DFT results

Crystal  Symmetry  Method  Intensity reflection coefficient at 450 nm [%]  Intensity reflection coefficient at 550 nm [%]  Intensity reflection coefficient at 633 nm [%]  Intensity reflection coefficient at 650 nm [%]
TaZr2HfN  P4/mmm, No. 123  r²SCAN  49  55  56  56
InZn8Pd4  Pmm2, No. 25  r²SCAN  58  66  69  70